Computed values

moncheite (platinum ditelluride) by r2SCAN+D4, with independent particles → 248 nm k value of the film 1.93, film refractive index at 248 nm 1.68